Task: estimate the DFT-HSE06 result for interstitial O in orthorhombic Na3AgO2 (space group Ibam, orthorhombic) (remark: further charges may be stable).
Answer: (-1/0) acceptor level above the valence band 1.34 eV and (-1/0) acceptor level below the conduction band 0.93 eV

Q: What does r2SCAN with HSE06 band edges give for a Ti antisite on the Li site in triclinic Cs3LiTi7O16 (space group P1, triclinic) (remark: further charges may be stable)?
A: The (+2/+3) triple donor level above the valence band is 3.64 eV and the (+2/+3) triple donor level below the conduction band is 0.92 eV.

Q: What does r2SCAN with HSE06 band edges give for Ca-site Tb in scheelite-type CaMoO4 (space group I41/a, tetragonal) (remark: further charges may be stable; 4f levels left out)?
A: The (0/+1) donor level above the valence band is 3.77 eV and the (0/+1) donor level below the conduction band is 1.11 eV.

Q: What does DFT-r2SCAN give for the Mg-H pair (Mg_Ga–H_i) in GaAs?
A: The (-2/0) transition level above the valence band is 1.05 eV.

Q: What does r2SCAN with HSE06 band edges give for Zn-site Ni in orthorhombic BaZn2Si2O7 (space group Cmcm, orthorhombic)?
A: The (0/+1) donor level above the valence band is 1.50 eV, the (0/+1) donor level below the conduction band is 3.77 eV, the (-1/0) acceptor level above the valence band is 4.63 eV and the (-1/0) acceptor level below the conduction band is 0.64 eV.

Task: estimate the r2SCAN with HSE06 band edges result for Nb-site Ti in monoclinic Ca4Nb2O9 (space group P21/c, monoclinic) (site 4e at 0.33 0.51 0.16).
Answer: (+1/+2) double donor level above the valence band 0.94 eV, (+1/+2) double donor level below the conduction band 4.01 eV, (-1/+1) transition level above the valence band 1.29 eV and (-1/+1) transition level below the conduction band 3.66 eV

Q: What does DD-RSH-CAM give for interstitial Zr in La2Zr2O7 (space group C2/m) (remark: further charges may be stable)?
A: The (0/+1) donor level above the valence band is 6.27 eV, the (0/+1) donor level below the conduction band is 0.93 eV, the (-1/0) acceptor level above the valence band is 6.74 eV, the (-1/0) acceptor level below the conduction band is 0.46 eV, the (-3/-1) transition level above the valence band is 6.97 eV and the (-3/-1) transition level below the conduction band is 0.23 eV.

Task: estimate the r2SCAN+rVV10 with HSE06 band edges result for a Te antisite on the Zn site in defect chalcopyrite ZnGa2Te4 (space group I-4, tetragonal).
Answer: (+1/+2) double donor level above the valence band 0.07 eV, (+1/+2) double donor level below the conduction band 1.73 eV, (0/+1) donor level above the valence band 0.52 eV, (0/+1) donor level below the conduction band 1.28 eV, (-1/0) acceptor level above the valence band 1.20 eV and (-1/0) acceptor level below the conduction band 0.60 eV

Q: What does DFT-HSE06 give for S-site Cl in trigonal AgScP2S6 (space group P-31c, trigonal) (remark: further charges may be stable)?
A: The (-1/+1) transition level above the valence band is 1.57 eV and the (-1/+1) transition level below the conduction band is 1.39 eV.

Q: What does r2SCAN with HSE06 band edges give for interstitial Mo in wurtzite GaN (space group P63mc) (remark: further charges may be stable)?
A: The (+3/+4) transition level above the valence band is 0.70 eV, the (+3/+4) transition level below the conduction band is 2.50 eV, the (+2/+3) triple donor level above the valence band is 1.54 eV, the (+2/+3) triple donor level below the conduction band is 1.66 eV, the (+1/+2) double donor level above the valence band is 2.45 eV and the (+1/+2) double donor level below the conduction band is 0.75 eV.

Q: What does r2SCAN with HSE06 band edges give for S-site As in monoclinic RbBS3 (space group P21/c, monoclinic) (site 4e at 0.43 0.68 0.67)?
A: The (0/+1) donor level above the valence band is 0.82 eV, the (0/+1) donor level below the conduction band is 2.65 eV, the (-1/0) acceptor level above the valence band is 1.38 eV and the (-1/0) acceptor level below the conduction band is 2.09 eV.

Task: estimate the r2SCAN with HSE06 band edges result for the H interstitial in diopside (CaMgSi2O6) (space group C2/c, monoclinic).
Answer: (-1/+1) transition level above the valence band 4.73 eV and (-1/+1) transition level below the conduction band 2.28 eV

Q: What does DFT-HSE06 give for the O vacancy in triclinic ordered Ga0.5Al1.5O3 (space group P-1, triclinic) (site 2i at 0.12 0.83 0.67) (remark: further charges may be stable)?
A: The (0/+2) transition level above the valence band is 2.84 eV and the (0/+2) transition level below the conduction band is 2.96 eV.

Task: estimate the DFT-r2SCAN result for the C-vacancy pair (C_O–V_O) in bixbyite In2O3 (space group Ia-3, cubic) (remark: C_O–v_O(+8) may not be converged; C_O–v_O(+6) may not be converged; the host may rearrange around C_O–v_O(+8)).
Answer: (+6/+8) transition level above the valence band -0.13 eV

Task: estimate the r2SCAN with HSE06 band edges result for the Ti vacancy in monoclinic TiSnO4 (space group Cm, monoclinic) (site 2a at 0 0 0).
Answer: (+1/+2) double donor level above the valence band 0.35 eV, (+1/+2) double donor level below the conduction band 3.32 eV, (0/+1) donor level above the valence band 1.12 eV, (0/+1) donor level below the conduction band 2.55 eV, (-1/0) acceptor level above the valence band 1.21 eV and (-1/0) acceptor level below the conduction band 2.46 eV

Q: What does r2SCAN+rVV10 with HSE06 band edges give for interstitial Tb in trigonal Tb2SiCl2 (space group P-3m1, trigonal) (remark: further charges may be stable; 4f levels left out)?
A: The (+2/+3) triple donor level above the valence band is 0.05 eV and the (+2/+3) triple donor level below the conduction band is 0.14 eV.

Task: estimate the r2SCAN with HSE06 band edges result for the Ag vacancy in orthorhombic Ag2HgSiS4 (space group Pmn21, orthorhombic).
Answer: (0/+1) donor level above the valence band 0.05 eV, (0/+1) donor level below the conduction band 1.61 eV, (-1/0) acceptor level above the valence band 0.07 eV and (-1/0) acceptor level below the conduction band 1.58 eV

Task: estimate the r2SCAN+rVV10 with HSE06 band edges result for the Ge vacancy in orthorhombic ordered Sn0.5Ge0.5Te (space group Pnma, orthorhombic).
Answer: (-1/0) acceptor level above the valence band 0.01 eV, (-1/0) acceptor level below the conduction band 0.58 eV, (-2/-1) double acceptor level above the valence band 0.05 eV and (-2/-1) double acceptor level below the conduction band 0.55 eV

Task: estimate the DD-RSH-CAM result for Br on S's site in BiAl2S4 (space group P4/nnc) (remark: further charges may be stable).
Answer: (-1/+1) transition level above the valence band 2.81 eV and (-1/+1) transition level below the conduction band 1.02 eV

Task: estimate the DD-RSH-CAM result for interstitial F in cubic KY3F10.
Answer: (0/+1) donor level above the valence band 2.78 eV, (0/+1) donor level below the conduction band 10.08 eV, (-1/0) acceptor level above the valence band 4.02 eV and (-1/0) acceptor level below the conduction band 8.85 eV

Task: estimate the r2SCAN with HSE06 band edges result for O-site F in o-P2O5 (site 16b at 0.08 0.31 0.02).
Answer: (-1/+1) transition level above the valence band 4.49 eV and (-1/+1) transition level below the conduction band 3.13 eV

Q: What does DD-RSH-CAM give for Ge-site Sb in orthorhombic ordered Sn0.25Ge0.75O2 (space group Immm, orthorhombic) (site 4f at 0.25 0.5 0) (remark: further charges may be stable)?
A: The (0/+1) donor level above the valence band is 4.64 eV and the (0/+1) donor level below the conduction band is 0.02 eV.

Q: What does DFT-HSE06 give for Cd-site Nd in tetragonal ordered Mg0.4Cd0.2Zn0.4Te (space group I-4m2, tetragonal) (remark: 4f levels left out)?
A: The (0/+1) donor level above the valence band is 2.20 eV, the (0/+1) donor level below the conduction band is 0.13 eV, the (-1/0) acceptor level above the valence band is 2.29 eV and the (-1/0) acceptor level below the conduction band is 0.03 eV.

Q: What does r2SCAN with HSE06 band edges give for the Se vacancy in rhombohedral ordered MgSe0.5S0.5 (space group R-3m, rhombohedral) (remark: further charges may be stable)?
A: The (+1/+2) double donor level above the valence band is 2.05 eV, the (+1/+2) double donor level below the conduction band is 0.85 eV, the (0/+1) donor level above the valence band is 2.27 eV and the (0/+1) donor level below the conduction band is 0.62 eV.

Q: What does DFT-HSE06 give for interstitial Li in amorphous HfSiO4 (mean over sites) (remark: this method failed its lab check; a learned potential made the glass; the carrier often lies away from the defect)?
A: The (0/+1) donor level above the valence band is 5.08 eV and the (0/+1) donor level below the conduction band is 0.86 eV.

Task: estimate the r2SCAN with HSE06 band edges result for the H interstitial in cubic Ba2AlNbO6 (space group Fm-3m, cubic) (remark: further charges may be stable).
Answer: (0/+1) donor level above the valence band 3.67 eV

Task: estimate the r2SCAN with HSE06 band edges result for the As vacancy in monoclinic BeAs2 (space group C2/c, monoclinic) (site 4e at 0 0.07 0.25) (remark: further charges may be stable).
Answer: (0/+1) donor level above the valence band 0.54 eV and (0/+1) donor level below the conduction band 0.47 eV

Q: What does DFT-HSE06 give for the In vacancy in tetragonal MgIn2SnAs4 (space group I-42m, tetragonal) (remark: further charges may be stable)?
A: The (0/+1) donor level above the valence band is 0.92 eV and the (0/+1) donor level below the conduction band is 0.00 eV.

Q: What does r2SCAN+rVV10 with HSE06 band edges give for W-site Re in hexagonal WSeS (space group P-6m2, hexagonal) (site 1d at 1/3 2/3 0.5)?
A: The (0/+1) donor level above the valence band is 1.12 eV and the (0/+1) donor level below the conduction band is 0.05 eV.

Task: estimate the r2SCAN+rVV10 with HSE06 band edges result for interstitial H in BaAg2SnSeS3 (space group P1).
Answer: (-1/+1) transition level above the valence band 0.36 eV and (-1/+1) transition level below the conduction band 0.85 eV

Q: What does DD-RSH-CAM give for F on O's site in ZrO2 (space group P42/nmc) (remark: further charges may be stable)?
A: The (-1/+1) transition level above the valence band is 6.20 eV and the (-1/+1) transition level below the conduction band is 0.45 eV.

Q: What does DD-RSH-CAM give for Na-site Ca in orthorhombic Na4AgF5 (space group Immm, orthorhombic) (site 4i at 0 0 0.2) (remark: further charges may be stable)?
A: The (0/+1) donor level above the valence band is 6.52 eV and the (0/+1) donor level below the conduction band is 1.18 eV.